DFT results

Task: estimate the r²SCAN+rVV10 result for Mg (0001) [P6$_3$/mmc]/PrPt$_2$ (111) [Fd-3m].
Answer: work of separation W$_{sep}$ 2.31 J/m2, shortest film–substrate distance 2.69 Å and contact potential V$_c$ -0.0951 eV

Q: What does r²SCAN+rVV10 give for Immm RbO(011) on P-6m2 GaSe(0001)?
A: The work of separation W$_{sep}$ is 0.250 J/m2, the shortest film–substrate distance is 3.44 Å and the interface dipole Δ is -2.10 eV.

Task: estimate the r²SCAN+rVV10 result for ZnSiO$_3$ (100) [C2/c]/ZnTiO$_3$ (0001) [R-3].
Answer: work of separation W$_{sep}$ 2.12 J/m2 and shortest film–substrate distance 1.91 Å

Task: estimate the r²SCAN+rVV10 result for V (110) in contact with LaScO$_3$ (001) (orthorhombic perovskite type) (remark: this method failed a lab check: a work of adhesion's change between two substrates).
Answer: work of separation W$_{sep}$ 2.52 J/m2, interfacial work of adhesion (bounded above by 2γ of the metal) 2.52 J/m2 and contact angle (CA) 98.0 °

Task: estimate the r²SCAN+rVV10 result for Pt$_2$Si (101) [I4/mmm]/Ru (0001) [P6$_3$/mmc].
Answer: work of separation W$_{sep}$ 3.45 J/m2, shortest film–substrate distance 2.55 Å and contact potential V$_c$ 0.0497 eV

Q: What does r²SCAN+rVV10 give for Ta$_2$Si (112) [I4/mcm]/CdSe (111)A [F-43m] (remark: this method failed a lab check: work of separation)?
A: The work of separation W$_{sep}$ is 1.89 J/m2.

Q: What does r²SCAN+rVV10 give for PtSn (10-10) [P6$_3$/mmc]/Sn (110) [I4$_1$/amd]?
A: The work of separation W$_{sep}$ is 1.46 J/m2, the shortest film–substrate distance is 2.73 Å and the contact potential V$_c$ is -0.0570 eV.

Task: estimate the r²SCAN+rVV10 result for ZnS (110) [F-43m]/RuAs$_2$ (010) [Pnnm].
Answer: work of separation W$_{sep}$ 1.25 J/m2, shortest film–substrate distance 2.44 Å and interface dipole Δ 0.308 eV

Task: estimate the r²SCAN+rVV10 result for RbLuS$_2$ (0001) [R-3m]/CaS (100) [Fm-3m].
Answer: work of separation W$_{sep}$ 0.163 J/m2, shortest film–substrate distance 3.55 Å and interface dipole Δ -0.648 eV

Q: What does r²SCAN+rVV10 give for NiAl(110) on YSi(111) (CrB structure)?
A: The work of separation W$_{sep}$ is 2.33 J/m2, the interfacial work of adhesion (bounded above by 2γ of the metal) is 2.33 J/m2, the contact angle (CA) is 80 ° and the separation between the metal and substrate slabs is 2.01 Å.

Task: estimate the r²SCAN+rVV10 result for PrOI (001) [P4/nmm]/RbHoS$_2$ (0001) [R-3m].
Answer: work of separation W$_{sep}$ 0.16 J/m2, shortest film–substrate distance 3.70 Å and interface dipole Δ 0.92 eV

Task: estimate the r²SCAN+rVV10 result for Rb$_2$P$_3$ (111) [Fmmm]/InN (11-20) [P6$_3$mc].
Answer: work of separation W$_{sep}$ 0.58 J/m2, shortest film–substrate distance 2.75 Å and interface dipole Δ -2.01 eV

Task: estimate the r²SCAN+rVV10 result for Cs$_2$SnCl$_6$ (110) [Fm-3m]/ScNiBi (110) [F-43m].
Answer: work of separation W$_{sep}$ 0.88 J/m2, shortest film–substrate distance 2.31 Å and interface dipole Δ 1.11 eV

Task: estimate the r²SCAN+rVV10 result for CuInS$_2$ (110) [I-42d]/SiC (110) [F-43m].
Answer: work of separation W$_{sep}$ 1.72 J/m2, shortest film–substrate distance 1.80 Å and interface dipole Δ 0.0478 eV

Task: estimate the r²SCAN+rVV10 result for NaI (100) [Fm-3m]/Si (110) [Fd-3m], fit 3.
Answer: work of separation W$_{sep}$ 0.307 J/m2, shortest film–substrate distance 2.62 Å and interface dipole Δ -1.27 eV

Q: What does r²SCAN+rVV10 give for P63/mcm Sc5Si3(0001) on P63/mcm Zr5Ge3(0001)?
A: The work of separation W$_{sep}$ is 3.77 J/m2, the shortest film–substrate distance is 2.84 Å and the contact potential V$_c$ is 1.28 eV.

Task: estimate the r²SCAN+rVV10 result for Hf$_3$AlN (021) [Cmcm]/Au (100) [Fm-3m], fit 3.
Answer: work of separation W$_{sep}$ 4.00 J/m2, shortest film–substrate distance 2.51 Å and contact potential V$_c$ -0.894 eV

Q: What does r²SCAN+rVV10 give for Al3Sc(111) on BeAl2O4(101) (olivine structure) (remark: this method failed a lab check: a work of adhesion's change between two substrates)?
A: The work of separation W$_{sep}$ is 1.37 J/m2, the interfacial work of adhesion (bounded above by 2γ of the metal) is 1.37 J/m2 and the contact angle (CA) is 95 °.

Q: What does r²SCAN+rVV10 give for Nb$_5$N$_6$ (0001) [P6$_3$/mcm]/Cu (111) [Fm-3m], fit 2?
A: The work of separation W$_{sep}$ is 2.32 J/m2, the shortest film–substrate distance is 2.56 Å and the contact potential V$_c$ is -1.45 eV.

Task: estimate the r²SCAN+rVV10 result for P-4m2 AlGaAs2(100) [zincblende (110)] on F-43m ZnSe(110).
Answer: ideal work of separation 1.55 J/m2, shortest cross-interface distance d$_{min}$ 2.40 Å and interface dipole Δ 0.13 eV

Task: estimate the r²SCAN+rVV10 result for P63/mmc Ho(10-10) on P-62m TaN(10-11).
Answer: work of separation W$_{sep}$ 3.75 J/m2, shortest film–substrate distance 2.29 Å and contact potential V$_c$ -0.61 eV

Task: estimate the r²SCAN+rVV10 result for InSe (0001) [P-6m2]/InGaO$_3$ (0001) [P6$_3$/mmc].
Answer: work of separation W$_{sep}$ 0.248 J/m2, shortest film–substrate distance 3.19 Å and interface dipole Δ -0.322 eV

Task: estimate the r²SCAN+rVV10 result for the hexagonal Co (0001)/rhombohedral LiCoO2 (0001) interface (remark: this method failed a lab check: work of separation).
Answer: work of separation W$_{sep}$ 0.83 J/m2

Q: What does r²SCAN+rVV10 give for PtAl (110) [P2$_1$3]/TlF$_3$ (101) [Pnma] (remark: this method failed a lab check: work of separation)?
A: The work of separation W$_{sep}$ is 3.29 J/m2.